When La3LuCu2O8 (P4mm, tetragonal) is calculated with r2SCAN+U, the electrons per atom (filled shells, Lu 4f) is 14, the band centre from the valence band top (filled shells, Lu 4f) is -2.23 eV, the electrons per atom (filled shells, Cu 3d) is 9.2, the band centre from the valence band top (filled shells, Cu 3d) is -3.92 eV, the electrons per atom (filled shells, O 2p) is 4.9 and the band centre from the valence band top (filled shells, O 2p) is -1.88 eV.
We ran DFT (r2SCAN) on ScAg4In (F-43m, cubic) and found that its electrons per atom (filled shells, Sc 3d) is 1.7, its band centre from the Fermi level (filled shells, Sc 3d) is -1.84 eV, its electrons per atom (filled shells, Ag 4d) is 9.8, its band centre from the Fermi level (filled shells, Ag 4d) is -4.99 eV, its electrons per atom (filled shells, In 5s) is 1.4 and its band centre from the Fermi level (filled shells, In 5s) is -5.63 eV.
When CaMg2Pt2 (P4/mbm, tetragonal) is calculated with DFT (r2SCAN), the electrons per atom (filled shells, Pt 5d) is 9.4 and the band centre from the Fermi level (filled shells, Pt 5d) is -3.29 eV.
When BaPt2SnSb (P21/m) is calculated with DFT (r2SCAN), the electrons per atom (filled shells, Ba 5p) is 6.0, the band centre from the Fermi level (filled shells, Ba 5p) is -13.40 eV, the electrons per atom (filled shells, Pt 5d) is 9.2, the band centre from the Fermi level (filled shells, Pt 5d) is -3.34 eV, the electrons per atom (filled shells, Sn 5s) is 1.5 and the band centre from the Fermi level (filled shells, Sn 5s) is -7.55 eV.
When Ti4Ni15Zn (P4/mmm) is calculated with DFT (r2SCAN), the electrons per atom (filled shells, Ti 3d) is 3.0, the band centre from the Fermi level (filled shells, Ti 3d) is -2.84 eV, the electrons per atom (filled shells, Ni 3d) is 8.9, the band centre from the Fermi level (filled shells, Ni 3d) is -2.13 eV, the electrons per atom (filled shells, Zn 3d) is 10 and the band centre from the Fermi level (filled shells, Zn 3d) is -7.22 eV.
We ran r2SCAN+rVV10 on Ag3Bi3MnSe8 (R-3m) and found that its electrons per atom (filled shells, Ag 4d) is 9.8, its band centre from the Fermi level (filled shells, Ag 4d) is -3.79 eV, its electrons per atom (filled shells, Bi 6s) is 2.0, its band centre from the Fermi level (filled shells, Bi 6s) is -10.63 eV, its electrons per atom (filled shells, Bi 6p) is 2.4 and its electrons per atom (filled shells, Mn 3d) is 5.3.
When ScMg2CBi (P4/mmm, tetragonal) is calculated with DFT (r2SCAN), the electrons per atom (filled shells, Sc 3d) is 1.9, the band centre from the Fermi level (filled shells, Sc 3d) is -2.59 eV, the electrons per atom (filled shells, C 2p) is 4.1, the band centre from the Fermi level (filled shells, C 2p) is -2.31 eV, the electrons per atom (filled shells, Bi 6s) is 1.8 and the band centre from the Fermi level (filled shells, Bi 6s) is -11.41 eV.
When BaCu2H4 (Cc, monoclinic) is calculated with DFT (r2SCAN), the electrons per atom (filled shells, Ba 5p) is 6.0, the band centre from the valence band top (filled shells, Ba 5p) is -13.56 eV, the electrons per atom (filled shells, Cu 3d) is 9.8, the band centre from the valence band top (filled shells, Cu 3d) is -2.47 eV, the electrons per atom (filled shells, H 1s) is 1.5 and the band centre from the valence band top (filled shells, H 1s) is -4.50 eV.